According to HSE06 + spin-orbit coupling, electrons in trigonal BaMg2P2 (P-3m1) has a Seebeck coefficient at 900 K (doping 1e+18 per cm³) of -665 μV/K, a Seebeck coefficient at 900 K (doping 1e+19 per cm³) of -468 μV/K, a Seebeck coefficient at 900 K (doping 1e+20 per cm³) of -273 μV/K and a Seebeck coefficient at 900 K (doping 1e+21 per cm³) of -106 μV/K.
At the r2SCAN + spin-orbit coupling level, holes in orthorhombic indium(I) chloride (Cmcm) shows a Seebeck coefficient at 900 K (doping 1e+18 per cm³) of 583 μV/K, a Seebeck coefficient at 900 K (doping 1e+19 per cm³) of 391 μV/K, a Seebeck coefficient at 900 K (doping 1e+20 per cm³) of 197 μV/K and a Seebeck coefficient at 900 K (doping 1e+21 per cm³) of 45 μV/K.
At the HSE06 + spin-orbit coupling level, electrons in orthorhombic BaGa2B2O7 (Cmcm) shows a Seebeck coefficient at 900 K (doping 1e+18 per cm³) of -530 μV/K, a Seebeck coefficient at 900 K (doping 1e+19 per cm³) of -334 μV/K and a Seebeck coefficient at 900 K (doping 1e+20 per cm³) of -153 μV/K.
According to r2SCAN + spin-orbit coupling, holes in monoclinic Ba3Zn6Si4TeO20 (C2/m) has a Seebeck coefficient at 900 K (doping 1e+18 per cm³) of 752 μV/K, a Seebeck coefficient at 900 K (doping 1e+19 per cm³) of 553 μV/K, a Seebeck coefficient at 900 K (doping 1e+20 per cm³) of 354 μV/K and a Seebeck coefficient at 900 K (doping 1e+21 per cm³) of 155 μV/K.
At the r2SCAN + spin-orbit coupling level, holes in monoclinic Ba2ZnAsN (P21/m) (remark: The undoped crystal's own electrons and holes change the coefficient by 10 μV/K or more up to 10¹⁸ per cm³ at 900 K, and the second set's often at heavier doping and lower temperature too. Those values hang on the gap, and on giving electrons and holes the same relaxation time. r2SCAN usually makes a gap too narrow. HSE06 gives these bands a gap of 1.31 eV) shows a Seebeck coefficient at 900 K (doping 1e+18 per cm³) of 394 μV/K, a Seebeck coefficient at 900 K (doping 1e+19 per cm³) of 405 μV/K, a Seebeck coefficient at 900 K (doping 1e+20 per cm³) of 213 μV/K and a Seebeck coefficient at 900 K (doping 1e+21 per cm³) of 51 μV/K.
At the HSE06 + spin-orbit coupling level, electrons in Ag3AsS3 (R3c) shows a Seebeck coefficient at 900 K (doping 1e+18 per cm³) of -681 μV/K, a Seebeck coefficient at 900 K (doping 1e+19 per cm³) of -483 μV/K, a Seebeck coefficient at 900 K (doping 1e+20 per cm³) of -289 μV/K and a Seebeck coefficient at 900 K (doping 1e+21 per cm³) of -115 μV/K.
At the r2SCAN + spin-orbit coupling level, electrons in monoclinic NaBS2O8 (P2/c) shows a Seebeck coefficient at 900 K (doping 1e+18 per cm³) of -569 μV/K, a Seebeck coefficient at 900 K (doping 1e+19 per cm³) of -372 μV/K and a Seebeck coefficient at 900 K (doping 1e+20 per cm³) of -185 μV/K.
At the HSE06 + spin-orbit coupling level, electrons in La3TaO7 (Cmmm) shows a Seebeck coefficient at 900 K (doping 1e+18 per cm³) of -712 μV/K, a Seebeck coefficient at 900 K (doping 1e+19 per cm³) of -514 μV/K, a Seebeck coefficient at 900 K (doping 1e+20 per cm³) of -316 μV/K and a Seebeck coefficient at 900 K (doping 1e+21 per cm³) of -133 μV/K.
At the HSE06 + spin-orbit coupling level, holes in cubic Pt2Sc2O7 (Fd-3m) shows a Seebeck coefficient at 900 K (doping 1e+18 per cm³) of 837 μV/K, a Seebeck coefficient at 900 K (doping 1e+19 per cm³) of 639 μV/K, a Seebeck coefficient at 900 K (doping 1e+20 per cm³) of 440 μV/K and a Seebeck coefficient at 900 K (doping 1e+21 per cm³) of 241 μV/K.
According to HSE06 + spin-orbit coupling, electrons in tetragonal MgZnO2 (I-42d) has a Seebeck coefficient at 900 K (doping 1e+18 per cm³) of -492 μV/K, a Seebeck coefficient at 900 K (doping 1e+19 per cm³) of -296 μV/K and a Seebeck coefficient at 900 K (doping 1e+20 per cm³) of -124 μV/K.
At the r2SCAN + spin-orbit coupling level, holes in Mg2SnGeN4 (Pmn21) shows a Seebeck coefficient at 900 K (doping 1e+18 per cm³) of 827 μV/K, a Seebeck coefficient at 900 K (doping 1e+19 per cm³) of 628 μV/K, a Seebeck coefficient at 900 K (doping 1e+20 per cm³) of 430 μV/K and a Seebeck coefficient at 900 K (doping 1e+21 per cm³) of 234 μV/K.
According to HSE06 + spin-orbit coupling, electrons in monoclinic Pb2Te3 (C2/c) has a Seebeck coefficient at 900 K (doping 1e+18 per cm³) of -36 μV/K, a Seebeck coefficient at 900 K (doping 1e+19 per cm³) of -177 μV/K, a Seebeck coefficient at 900 K (doping 1e+20 per cm³) of -219 μV/K and a Seebeck coefficient at 900 K (doping 1e+21 per cm³) of -85 μV/K.
According to r2SCAN + spin-orbit coupling, holes in lapieite (CuNiSbS3) (remark: The undoped crystal's own electrons and holes change the coefficient by 10 μV/K or more up to 10¹⁹ per cm³ at 600 K and up to 10²⁰ at 900 K, and the second set's often at heavier doping and lower temperature too. Those values hang on the gap, and on giving electrons and holes the same relaxation time. r2SCAN usually makes a gap too narrow) has a Seebeck coefficient at 900 K (doping 1e+19 per cm³) of 84 μV/K, a Seebeck coefficient at 900 K (doping 1e+20 per cm³) of 296 μV/K and a Seebeck coefficient at 900 K (doping 1e+21 per cm³) of 170 μV/K.
At the r2SCAN + spin-orbit coupling level, electrons in AgZnF3 (Pm-3m) shows a Seebeck coefficient at 900 K (doping 1e+18 per cm³) of -531 μV/K, a Seebeck coefficient at 900 K (doping 1e+19 per cm³) of -335 μV/K and a Seebeck coefficient at 900 K (doping 1e+20 per cm³) of -153 μV/K.
According to HSE06 + spin-orbit coupling, holes in tetragonal In2SnTe (I-42d) has a Seebeck coefficient at 900 K (doping 1e+18 per cm³) of -87 μV/K, a Seebeck coefficient at 900 K (doping 1e+19 per cm³) of 187 μV/K, a Seebeck coefficient at 900 K (doping 1e+20 per cm³) of 222 μV/K and a Seebeck coefficient at 900 K (doping 1e+21 per cm³) of 89 μV/K.
At the HSE06 + spin-orbit coupling level, holes in trigonal CaBe2As2 (P-3m1) shows a Seebeck coefficient at 900 K (doping 1e+18 per cm³) of 525 μV/K, a Seebeck coefficient at 900 K (doping 1e+19 per cm³) of 340 μV/K and a Seebeck coefficient at 900 K (doping 1e+20 per cm³) of 175 μV/K.
According to r2SCAN + spin-orbit coupling, holes in triclinic Ca2(SO3)(SO4) (P-1) (remark: The holes are so heavy that they may hop rather than move in bands, which the calculation assumes) has a Seebeck coefficient at 900 K (doping 1e+18 per cm³) of 788 μV/K, a Seebeck coefficient at 900 K (doping 1e+19 per cm³) of 590 μV/K, a Seebeck coefficient at 900 K (doping 1e+20 per cm³) of 391 μV/K and a Seebeck coefficient at 900 K (doping 1e+21 per cm³) of 193 μV/K.
According to r2SCAN + spin-orbit coupling, holes in Li2BaMg2Ge2 (R-3m) (remark: The undoped crystal's own electrons and holes change the coefficient by 10 μV/K or more up to 10²⁰ per cm³ at 300 K, up to 10²⁰ at 600 K and up to 10²⁰ at 900 K, and the second set's often at heavier doping and lower temperature too. Those values, of which some even have their sign reversed, hang on the overlap, and on giving electrons and holes the same relaxation time. r2SCAN can close a real gap. HSE06 gives these bands no gap) has a Seebeck coefficient at 900 K (doping 1e+18 per cm³) of -37 μV/K, a Seebeck coefficient at 900 K (doping 1e+19 per cm³) of -34 μV/K and a Seebeck coefficient at 900 K (doping 1e+21 per cm³) of 76 μV/K.
According to r2SCAN + spin-orbit coupling, holes in rhombohedral strontium orthovanadate (R-3m) has a Seebeck coefficient at 900 K (doping 1e+18 per cm³) of 855 μV/K, a Seebeck coefficient at 900 K (doping 1e+19 per cm³) of 657 μV/K, a Seebeck coefficient at 900 K (doping 1e+20 per cm³) of 458 μV/K and a Seebeck coefficient at 900 K (doping 1e+21 per cm³) of 259 μV/K.